At the WC level, TiC2 (P6/mmm) shows a density of states N(E) averaged over approximately E_F ± 0.2 eV of 0.338 states/eV per atom and an average Fermi velocity of 4.814 10⁵ m/s.